First-principles data

Sr<sub>6</sub>NiRu<sub>2</sub>O<sub>12</sub> (C2/m, No. 12) / r2SCAN+U and HSE06 / highest polar longitudinal optical phonon frequency 790 1/cm
Si<sub>6</sub>CGe<sub>5</sub> (C2, No. 5) / PET-OMAD-S (machine-learned potential) / E<sub>form</sub> 0.08 eV/atom
Ba<sub>3</sub>CeRe<sub>2</sub>N<sub>8</sub> (P-3m1, No. 164) / r2SCAN meta-GGA / convex hull distance ΔE<sub>hull</sub> 0.0 meV/atom / E<sub>coh</sub> 5.58 eV/atom / mass density 6.82 g cm⁻³ / formation energy E<sub>f</sub> calculated with spin–orbit coupling (SOC) -1.041 eV/atom
CrNi<sub>2</sub>Pd<sub>6</sub> (Fmmm, No. 69) / r2SCAN meta-GGA / absolute value of eQV_zz/h at the nickel nucleus 27.7 MHz / highest ν<sub>NQR</sub>(Ni) 13.9 MHz
Bi2CeLi2Na (P-3m1, #164) / HSE06 hybrid DFT / theoretical minimum direct band gap 0.72 eV
MoPt<sub>9</sub>Cu<sub>2</sub> (P4/mmm, No. 123), neutral V<sub>Pt</sub> (site 1 of 4), supercell of 48 atoms / r2SCAN+D3(BJ) / density of states within about 0.4 eV of the Fermi energy 0.905 states/eV per atom
BaN4 (P-1) / r2SCAN meta-GGA / ε″ (interband, 3 eV) 0.67 / ε″ (interband, 5 eV) 1.1
umbite-type K<sub>2</sub>TiSi<sub>3</sub>O<sub>9</sub>·H<sub>2</sub>O / r2SCAN meta-GGA / bulk elastic modulus 57 GPa
PtP<sub>2</sub>S<sub>6</sub> (C2, No. 5), H<sub>i</sub> / r2SCAN+rVV10 with HSE06 band edges / ZPL for capture of a valence-band hole (initial charge state 0) 1.42 eV / relaxation energy for hole capture in charge state 0 0.58 eV / peak photon energy emitted if hole capture by the 0 charge state is radiative 0.84 eV / emission linewidth at 300 K for hole capture by the 0 charge state 0.43 eV
LaZnSnH (P4/nmm, No. 129) / r2SCAN meta-GGA / Sn 5s orbital occupancy per atom 1.5 / mean energy of the filled tin 5s states measured from the Fermi level -7.91 eV / Sn 5p orbital occupancy per atom 3.4 / mean energy of the filled tin 5p states measured from the Fermi level -2.77 eV / H 1s orbital occupancy per atom 1.1 / mean energy of the filled hydrogen 1s states measured from the Fermi level -4.56 eV
disilicon dinitride oxide (Si<sub>2</sub>N<sub>2</sub>O) (Cmc2<sub>1</sub>, No. 36), (C<sub>N</sub>–V<sub>N</sub>) defect complex / r2SCAN meta-GGA (remark: C_N–v_N(+1) can rearrange into a lower defect; C_N–v_N can rearrange into a lower defect) / (+/2+) charge transition level above the VBM -0.38 eV
Cs<sub>2</sub>Mn<sub>2</sub>InAsF<sub>6</sub> (C222<sub>1</sub>, No. 20) / r2SCANh / maximum on-site magnetic moment 4.25 μB / magnetization 0.00 T / E(lowest non-FM order) − E(FM) -18 meV per magnetic atom